DFT results

[r²SCAN+rVV10] C20H20Cl2N2O4 (P-1): 2p-projected electron count per C site in the occupied bands = 2.6, DOS-weighted average of E − E_VBM over occupied C 2p states = -5.72 eV, 1s-projected electron count per H site in the occupied bands = 0.6, DOS-weighted average of E − E_VBM over occupied H 1s states = -6.11 eV, 2p-projected electron count per O site in the occupied bands = 4.6, DOS-weighted average of E − E_VBM over occupied O 2p states = -3.65 eV